Computed values

| Crystal | Symmetry | Theory | Result |
|---|---|---|---|
| tetragonal ordered CdSn0.5Ge0.5P2 | I-4 | r2SCANh | volume of the unit cell 381.0 Å³; number of atoms in the cell 16 |
| orthorhombic ordered Sn0.25Si0.75 | Pmmn | HSEsol | cell volume V 183.4 Å³; number of atoms in the cell 8 |
| monoclinic BaSnS2 | Pm | hybrid DFT (HSE06) | cell volume (4 atoms) 113.1 Å³ |
| Cu3HgAl8 | Pm-3m | DFT-PBEsol | unit cell volume (12 atoms) 200.0 Å³; volume per atom 16.67 Å³ |
| tetragonal La3Sn | I4/mmm | DFT (r2SCAN) | cell volume V 257.4 Å³; number of atoms in the cell 8 |
| orthorhombic VCr2C2 | Cmc21 | DFT-PBEsol | unit-cell volume (Z = 4) 178.8 Å³ |
| cubic Ba2SiO4 | I-43d | r2SCAN0 | unit cell volume (84 atoms) 1414 Å³ |
| cubic ScMgNiRu | F-43m | DFT (r2SCAN) | unit cell volume 241.1 Å³; number of atoms in the cell 16; volume per atom 15.07 Å³ |
| rhombohedral CuZr | R-3m | MACE-MPA-0 (machine-learned potential) | unit cell volume (hexagonal axes, 6 atoms) 110.3 Å³; volume per atom 18.39 Å³ |
| LaRhZn | Pnma | DFT (r2SCAN) | unit cell volume 494.4 Å³; number of formula units Z 8 |
| Zn3S2Se | P3m1 | DFT (LDA) | conventional cell volume 235.0 Å³; number of formula units Z 2 |
| orthorhombic Sr2ZrSnO6 | Amm2 | rigid-ion Morse (force field) | unit cell volume (Z = 2) 279.1 Å³; volume per atom 13.96 Å³ |